Calculated properties

formula & space group & method & mean atoms-in-molecules (AIM) basin volume for Na [Å³] & mean atoms-in-molecules (AIM) basin volume for Ca [Å³] & mean atoms-in-molecules (AIM) basin volume for Tl [Å³] & mean atoms-in-molecules (AIM) basin volume for Pb [Å³] \\
\hline
Na-Ca-Tl-Pb compound NaCaTlPb & F4̄3m & r2SCAN & 9.9 & 16.0 & 39.6 & 47.9 \\